Calculated properties

| formula | symmetry | theory | result |
|---|---|---|---|
| Sr4YAlO6Cl2 | Pmma | r2SCAN+rVV10 | volume of the conventional unit cell 459.8 Å³; number of formula units Z 2 |
| Ca4Au | Pm-3m | hybrid DFT (HSE06) | unit cell volume (Z = 1) 199.5 Å³ |
| RbCl | Pm-3m | RPBE | unit cell volume (Z = 1) 72.50 Å³ |
| AgCdGaTe3 | Cc | r2SCAN+rVV10 | unit cell volume (Z = 4) 758.6 Å³ |
| Mn2O(PO4) | C2/c | r2SCAN+U+rVV10 | cell volume (Z = 4) 365.8 Å³ |
| MnBr2 | P-3m1 | rVV10 | cell volume V (3 atoms) 80.22 Å³ |
| La3RuSn | P21/m | DFT-PBEsol | unit-cell volume 282.4 Å³; number of formula units Z 2 |
| BaIn2AgZn | I4mm | AM05 | conventional cell volume 252.6 Å³; number of atoms in the cell 10; volume per atom 25.26 Å³ |
| TaNbC | Pm | PET-OMat-S (machine-learned potential) | unit-cell volume (12 atoms) 169.5 Å³ |
| ordered Ba0.75Sr0.25GaSi | P-6m2 | DFT-PBEsol | cell volume V 302.6 Å³; number of atoms in the cell 12 |
| ordered HgSnAs0.5Sb1.5 | P1 | DFT-PBEsol | cell volume V 262.0 Å³; number of atoms in the cell 8; volume per atom 32.75 Å³ |
| KAgSn3 | I4mm | r2SCAN+rVV10 | unit cell volume 281.2 Å³; number of atoms in the cell 10 |
| Li3NbO4 | Pnma | DFT (r2SCAN) | unit cell volume (Z = 4) 368.7 Å³ |
| MgBeO2 | Pca21 | DFT (r2SCAN) | conventional cell volume (Z = 20) 661.6 Å³ |
| Zr5N4 | P-3m1 | DFT (r2SCAN) | unit cell volume (Z = 1) 121.1 Å³ |
| MnCo | Pmma | MACE-MPA-0 (machine-learned potential) | conventional cell volume 42.23 Å³; number of atoms in the cell 4 |